| Crystal | Symmetry | Theory | Absorption threshold for vertical transitions at α = 1 μm⁻¹ [eV] | Calculated absorption onset relative to the band gap [eV] | Absorption threshold for vertical transitions at α = 10 μm⁻¹ [eV] | Direct absorption coefficient at 589 nm [per μm] | Maximum theoretical PV efficiency for a 0.5-micrometer-thick absorber (direct absorption only) [%] |
|---|---|---|---|---|---|---|---|
| Sn3O2F2 | Pnma | r2SCAN+rVV10 shifted to the HSE06 gap | 3.08 | 0.14 | 3.32 | 0.00 | 3.6 |
| UCs$_2$F$_8$ | Imm2 | r2SCAN shifted to the HSE06 gap+SOC | 4.11 | 0.01 | 4.50 | 0.00 | 0.0 |
| CoBaO$_2$Cl | Cmcm | r2SCAN+U shifted to the HSE06 gap | 3.70 | 0.00 | 4.95 | 0.00 | 0.5 |
| zinc dicyanamide (ZnC$_4$N$_6$) | Pnma | r2SCAN+rVV10 shifted to the HSE06 gap | 6.13 | 0.03 | 6.25 | 0.00 | 0.0 |
| C$_{10}$H$_{18}$N$_2$O$_6$Zn$_2$ | P2$_1$/c | r2SCAN+rVV10 shifted to the HSE06 gap | 6.46 | 0.06 | 6.72 | 0.00 | 0.0 |
| C$_{10}$H$_8$Cl$_2$N$_2$OSV | P$\bar{1}$ | r2SCAN+rVV10 shifted to the HSE06 gap | 3.44 | 0.01 | 4.96 | 0.00 | 1.0 |
| CsFeF4 | P4/nmm | r2SCAN+U shifted to the HSE06 gap | 5.09 | 0.21 | 5.70 | 0.00 | 0.0 |
| lanthanum orthophosphate (LaPO$_4$) | Cmcm | r2SCAN shifted to the HSE06 gap | 7.66 | 0.11 | 7.81 | 0.00 | 0.0 |